Calculations on ZnRh2Ga (space group Fm-3m) with MS2 yield a unit cell volume of 212.6 Å³ and a number of atoms in the cell of 16.
With GGA-PBEsol, we obtain for BeCuAgSiS4 (space group I-4) a unit cell volume of 279.1 Å³, a number of atoms in the cell of 16 and a volume per atom of 17.44 Å³.
Calculations on zirconium monosilicide (space group Pm-3m) with optPBE-vdW yield a unit cell volume (Z = 1) of 37.02 Å³.
Calculations on InUS4 (space group P2/m) with r2SCAN+rVV10 yield a unit cell volume of 148.9 Å³ and a number of formula units Z of 1.
With r²SCAN, we obtain for SmScO3 (space group Pnma) a unit cell volume of 253.6 Å³, a number of formula units Z of 4 and a volume per atom of 12.68 Å³.
Calculations on Ti3O(PO4)3 (space group P2_1/m) with r2SCAN+U yield a unit cell volume of 496.3 Å³, a number of atoms in the cell of 38 and a volume per atom of 13.06 Å³.
With r2SCAN+U, we obtain for Na2CoPt2O6 (space group C2/m) a unit cell volume (22 atoms) of 263.8 Å³.
With GGA-PBEsol, we obtain for CaSrZr2O6 (space group P4/mmm) a unit cell volume (10 atoms) of 139.6 Å³.
Calculations on W2CoPt2Ni (space group P4mm) with r²SCAN yield a unit cell volume (Z = 1) of 83.60 Å³ and a volume per atom of 13.93 Å³.
Calculations on Cu3VS3Se (space group R3m) with r2SCAN+SOC yield a unit cell volume (hexagonal axes) of 479.3 Å³ and a number of atoms in the cell of 24.
With r²SCAN, we obtain for Ga2F3 (space group C2/m) a unit cell volume (Z = 4) of 284.6 Å³.
Calculations on Ti3Ga2O (space group P4132) with r²SCAN yield a unit cell volume of 317.8 Å³ and a number of atoms in the cell of 24.
Calculations on BaGa2Te4 (space group Cccm) with HISS yield a unit cell volume of 997.0 Å³ and a number of atoms in the cell of 28.
With GGA-PBE, we obtain for Th3P4-type Nd3Te4 a unit cell volume (Z = 4) of 871.1 Å³.
With PET-OMat-S (machine-learned potential), we obtain for InAl3N3Sb (space group Cm) a unit cell volume of 256.8 Å³ and a number of atoms in the cell of 16.
Calculations on Ca3YPt4 (space group I4/mmm) with PET-OMAD-S (machine-learned potential) yield a unit cell volume (16 atoms) of 323.9 Å³.
With r²SCAN, we obtain for Ba3Sc2O7 (space group I4/mmm) a unit cell volume of 378.0 Å³ and a number of atoms in the cell of 24.
Calculations on InAl3BP5 (space group R3m) with PET-MAD-S 1.6 (machine-learned potential) yield a unit cell volume (hexagonal axes, Z = 3) of 593.1 Å³ and a volume per atom of 19.77 Å³.
Calculations on C8H14CaN4O8S2 (space group P-1) with r2SCAN+rVV10 yield a unit cell volume (Z = 2) of 712.6 Å³.
With PET-OMat-S (machine-learned potential), we obtain for Sn2Ge3Se2Te3 (space group Imm2) a unit cell volume of 570.5 Å³, a number of formula units Z of 2 and a volume per atom of 28.53 Å³.
With PET-OMat-S (machine-learned potential), we obtain for yttrium hexaboride (space group Pm-3m) a unit cell volume (7 atoms) of 68.86 Å³.
With PET-OMat-S (machine-learned potential), we obtain for Ni3CuAl2 (space group P4/mmm) a unit cell volume (6 atoms) of 70.39 Å³.
Calculations on WI2Cl4 (space group C2/m) with HSEsol yield a unit cell volume of 447.7 Å³ and a number of atoms in the cell of 14.
With GGA-PBE, we obtain for Mg2ZnO3 (space group P-3m1) a unit cell volume of 59.42 Å³, a number of atoms in the cell of 6 and a volume per atom of 9.904 Å³.